{"compound": "HfN₈O₄Zr₇", "space_group": "Imm2, orthorhombic", "method": "DFT-r2SCAN", "unit-cell volume (40 atoms) [Å³]": 709.3}
{"compound": "Gd₂Ni₂O₅", "space_group": "P2₁/m, monoclinic", "method": "DFT-r2SCAN", "cell volume (18 atoms) [Å³]": 214.0}
{"compound": "Br₃CsHg", "space_group": "P6₃/mmc, hexagonal", "method": "r2SCAN+rVV10", "volume of the conventional unit cell [Å³]": 342.6, "number of atoms in the cell": 10}
{"compound": "Ag₃Al₇Co₄", "space_group": "P3m1, trigonal", "method": "SevenNet-l3i5 (machine-learned potential)", "volume of the conventional unit cell [Å³]": 207.1, "number of atoms in the cell": 14}
{"compound": "CsLiSe", "space_group": "P2₁3, cubic", "method": "DFT-r2SCAN", "conventional cell volume [Å³]": 364.3, "number of formula units Z": 4}
{"compound": "Pb2ZrSnO6", "space_group": "Pmm2", "method": "SevenNet-l3i5 (machine-learned potential)", "unit cell volume [Å³]": 147.5, "number of atoms in the cell": 10}
{"compound": "Fe4Pt5", "space_group": "I4/mmm", "method": "DFT-r2SCAN", "volume of the unit cell [Å³]": 255.8, "number of atoms in the cell": 18}
{"compound": "Ba₂BiCmO₆", "space_group": "P2₁/c, monoclinic", "method": "DFT-r2SCAN", "volume of the conventional unit cell [Å³]": 330.4, "number of atoms in the cell": 20}
{"compound": "TaO(AsO4)", "space_group": "C2", "method": "DFT-r2SCAN", "cell volume [Å³]": 346.6, "number of formula units Z": 4}
{"compound": "Co₅Fe", "space_group": "P4/mmm, tetragonal", "method": "MACE-MPA-0 (machine-learned potential)", "cell volume V (6 atoms) [Å³]": 66.85}
{"compound": "Ba2NiGe", "space_group": "R3m", "method": "PET-OMat-S (machine-learned potential)", "volume of the unit cell (hexagonal axes) [Å³]": 447.4, "number of formula units Z": 3}
{"compound": "ZnGaAsS", "space_group": "R3m", "method": "r2SCAN+D3(BJ)", "unit cell volume (hexagonal axes) [Å³]": 251.4, "number of formula units Z": 3}
{"compound": "CaN₄Ti₃", "space_group": "R-3m, rhombohedral", "method": "DFT-r2SCAN", "cell volume (hexagonal axes) [Å³]": 250.1, "number of formula units Z": 3}
{"compound": "LiBa2CuH6", "space_group": "P4/mmm", "method": "DFT-HSE06", "unit cell volume (10 atoms) [Å³]": 124.4}
{"compound": "NbCuAl", "space_group": "Imma", "method": "DFT-PBEsol", "unit-cell volume [Å³]": 171.4, "number of atoms in the cell": 12}
{"compound": "RhCu4Al5", "space_group": "P4/mmm", "method": "LAK", "unit cell volume (10 atoms) [Å³]": 133.8}
{"compound": "CuHfIn", "space_group": "P6₃mc, hexagonal", "method": "DFT-PBEsol", "volume of the conventional unit cell (6 atoms) [Å³]": 108.7}
{"compound": "AlBaCa₂", "space_group": "P2₁/m, monoclinic", "method": "DFT-PBEsol", "unit cell volume [Å³]": 304.1, "number of atoms in the cell": 8, "volume per atom [Å³]": 38.02}
{"compound": "FLa₂NTe", "space_group": "I-4m2, tetragonal", "method": "DFT-r2SCAN", "cell volume V (10 atoms) [Å³]": 228.5}
{"compound": "PbS₄Zn₃", "space_group": "P-43m, cubic", "method": "DFT-PBEsol", "unit-cell volume [Å³]": 180.0, "number of formula units Z": 1}
{"compound": "MgZn2Te3", "space_group": "I-4m2", "method": "DFT-PBEsol", "volume of the unit cell (Z = 2) [Å³]": 355.9}
{"compound": "Hf₃N₄Zr", "space_group": "P6₃/mmc, hexagonal", "method": "DFT-r2SCAN", "volume of the unit cell [Å³]": 187.7, "number of atoms in the cell": 16}
{"compound": "β-MnS", "space_group": "F-43m, cubic", "method": "DFT-r2SCAN", "cell volume [Å³]": 170.2, "number of atoms in the cell": 8, "volume per atom [Å³]": 21.27}
{"compound": "Co₅Pt₆", "space_group": "Immm, orthorhombic", "method": "EAM (force field)", "remark": "doubtful: it relaxed to a cell whose proportions differ from the given one's by over 8%", "unit-cell volume [Å³]": 290.2, "number of formula units Z": 2}
{"compound": "CaN₃Zr₂", "space_group": "Immm, orthorhombic", "method": "DFT-r2SCAN", "volume of the unit cell [Å³]": 151.9, "number of atoms in the cell": 12}
{"compound": "SiTa₇", "space_group": "I4/mmm, tetragonal", "method": "DFT-r2SCAN", "conventional cell volume (16 atoms) [Å³]": 280.8}
{"compound": "PtSe₆TiZr", "space_group": "P3m1, trigonal", "method": "HSE06+D3(BJ)", "unit cell volume [Å³]": 191.9, "number of formula units Z": 1}
{"compound": "Ge₃Mn₅", "space_group": "Im-3m, cubic", "method": "PET-OMat-S (machine-learned potential)", "conventional cell volume (16 atoms) [Å³]": 193.2, "volume per atom [Å³]": 12.07}
{"compound": "MoNbS₈W₂", "space_group": "Pm, monoclinic", "method": "rVV10", "unit cell volume [Å³]": 225.1, "number of formula units Z": 1, "volume per atom [Å³]": 18.76}
{"compound": "GeMoO₂", "space_group": "P2/c, monoclinic", "method": "r2SCAN+U", "cell volume V (8 atoms) [Å³]": 108.2}
{"compound": "AgSTl", "space_group": "P4/nmm, tetragonal", "method": "DFT (LDA)", "conventional cell volume [Å³]": 128.6, "number of formula units Z": 2, "volume per atom [Å³]": 21.44}
{"compound": "YAg", "space_group": "Pm-3m", "method": "DFT-PBE", "unit-cell volume (Z = 1) [Å³]": 48.42, "volume per atom [Å³]": 24.21}